Calculated properties

r2SCAN run on InTe2 (Cmcm, no. 63) finished: unit cell volume (12 atoms) = 379.2 Å³
r2SCAN run on Ta11NbCr4 (Pm-3m) finished: unit cell volume = 261.9 Å³, number of formula units Z = 1
r2SCAN run on AcAlH6 (R-3m, no. 166) finished: unit cell volume (hexagonal axes) = 253.7 Å³, number of atoms in the cell = 24, volume per atom = 10.57 Å³
r2SCAN run on Ge3Pd5Sr2 (Ibam, no. 72) finished: unit cell volume (40 atoms) = 798.4 Å³
PBE run on PdNiSi2 (P4mm) finished: unit cell volume (Z = 1) = 52.64 Å³, volume per atom = 13.16 Å³
PBEsol run on Si4TaV (Cm, no. 8) finished: unit cell volume (12 atoms) = 176.8 Å³, volume per atom = 14.73 Å³
SevenNet-l3i5 (machine-learned potential) run on Al5Co2Ni2Pt (P4mm, no. 99) finished: unit cell volume = 124.7 Å³, number of formula units Z = 1, volume per atom = 12.47 Å³
r2SCAN run on Ac4Be3O9 (Aem2, no. 39) finished: unit cell volume = 896.6 Å³, number of atoms in the cell = 64